Crystal; Symmetry; Theory; ⟨μ_spin(Cr)⟩ including induced moments [Bohr magnetons]
Cr₂(CN₂)₃; No. 167; r2SCAN; 3